At the PET-OMat-S (machine-learned potential) level, kalininite (zinc thiochromite) shows a unit-cell volume of 1011 Å³ and a number of formula units Z of 8.

According to PET-OMat-S (machine-learned potential), MgZnGa (space group P-6m2) has a unit-cell volume of 54.34 Å³ and a number of formula units Z of 1.

According to DFT (PBE), BaTiS3 (space group R3m) has a unit-cell volume (hexagonal axes) of 345.0 Å³, a number of formula units Z of 3 and a volume per atom of 23.00 Å³.

According to r2SCAN meta-GGA, hexagonal CaGa2 (space group P63/mmc) has a unit-cell volume (6 atoms) of 125.9 Å³ and a volume per atom of 20.99 Å³.

According to DFT (PBE), monoclinic ordered In0.5Al0.5N (space group Cm) has a unit-cell volume of 210.0 Å³ and a number of atoms in the cell of 16.

According to DFT (PBEsol), ScGa2AlN4 (space group P-42m) has a unit-cell volume (8 atoms) of 94.69 Å³.

At the r2SCAN+rVV10 level, monoclinic Sc2Zr8Ir9AuSb10 (space group Cm) shows a unit-cell volume of 1263 Å³, a number of atoms in the cell of 60 and a volume per atom of 21.05 Å³.

At the r2SCAN+U level, monoclinic Li2PbW3O12 (space group P2/c) shows a unit-cell volume (Z = 2) of 416.9 Å³ and a volume per atom of 11.58 Å³.

According to r2SCAN+rVV10, rhombohedral LuInS2 (space group R-3m) has a unit-cell volume (hexagonal axes, 12 atoms) of 289.3 Å³.

At the r2SCAN meta-GGA level, CsKAgAuCl6 (space group F-43m) shows a unit-cell volume of 1066 Å³ and a number of atoms in the cell of 40.

According to r2SCAN meta-GGA, NiPt3 (space group R-3m) has a unit-cell volume (hexagonal axes, 12 atoms) of 173.0 Å³ and a volume per atom of 14.42 Å³.

According to r2SCAN+rVV10, hexagonal palladium monotelluride has a unit-cell volume (Z = 2) of 85.96 Å³.

At the DFT (PBEsol) level, MgAg2GeS4 (space group P-42m) shows a unit-cell volume (Z = 1) of 174.3 Å³.

At the mBEEF level, cubic MgYCo4 (space group F-43m) shows a unit-cell volume (24 atoms) of 343.0 Å³ and a volume per atom of 14.29 Å³.

At the PET-MAD-S 1.6 (machine-learned potential) level, Hg2STe (space group P3m1) shows a unit-cell volume of 245.5 Å³ and a number of atoms in the cell of 8.

According to DFT (PBEsol), cubic perovskite barium lithium hydride has a unit-cell volume of 60.90 Å³ and a number of formula units Z of 1.

According to r2SCAN meta-GGA, orthorhombic Sr2ZrO4 (space group Pbca) has a unit-cell volume of 432.0 Å³, a number of formula units Z of 4 and a volume per atom of 15.43 Å³.

At the MACE-MPA-0 (machine-learned potential) level, TlIn2 (space group P6/mmm) shows a unit-cell volume (3 atoms) of 86.83 Å³.

According to r2SCAN+D4, triclinic As2OS2 (space group P-1) has a unit-cell volume of 405.8 Å³, a number of formula units Z of 4 and a volume per atom of 20.29 Å³.

According to HSE06 hybrid DFT, AgRhS2 (space group R-3m) has a unit-cell volume (hexagonal axes, 12 atoms) of 231.5 Å³.

At the DFT (PBEsol) level, ScPt2Ni (space group I4/mmm) shows a unit-cell volume of 117.4 Å³, a number of formula units Z of 2 and a volume per atom of 14.67 Å³.

According to r2SCAN meta-GGA, cubic RbNbF3 (space group Pm-3m) (remark: doubtful: the cells may be in different spin or electronic states, so their differences needn't come from the stated change) has a unit-cell volume of 80.62 Å³ and a number of formula units Z of 1.

At the PBE0 level, zinc-blende AlAs (space group F-43m) shows a unit-cell volume of 183.4 Å³ and a number of atoms in the cell of 8.

At the r2SCAN meta-GGA level, monoclinic BiSb3O9 (space group P21/m) shows a unit-cell volume (26 atoms) of 330.5 Å³.

According to r2SCAN+rVV10, pilsenite (Bi4Te3) (space group R-3m) has a unit-cell volume (hexagonal axes, 21 atoms) of 727.4 Å³ and a volume per atom of 34.64 Å³.

At the r2SCAN meta-GGA level, tetragonal Ca2TlGe2 (space group P4/mbm) shows a unit-cell volume of 253.4 Å³ and a number of formula units Z of 2.

At the SevenNet-0+D3(BJ) (machine-learned potential) level, monoclinic Zn6SeTe5 (space group C2) shows a unit-cell volume (24 atoms) of 653.6 Å³.

According to DFT (PBE), K3LiPd2O6 (space group C2/m) has a unit-cell volume of 310.6 Å³ and a number of atoms in the cell of 24.

At the r2SCAN meta-GGA level, marcasite-type ruthenium diantimonide shows a unit-cell volume (Z = 2) of 129.3 Å³.

At the r2SCAN+rVV10 level, orthorhombic AgBiRuO4 (space group Pnma) shows a unit-cell volume of 362.6 Å³ and a number of formula units Z of 4.

At the r2SCAN meta-GGA level, cinnabar cadmium(II) telluride shows a unit-cell volume (Z = 3) of 187.1 Å³ and a volume per atom of 31.19 Å³.

According to r2SCAN meta-GGA, Ba2Ag3Sn (space group Fmmm) has a unit-cell volume of 1512 Å³, a number of atoms in the cell of 48 and a volume per atom of 31.51 Å³.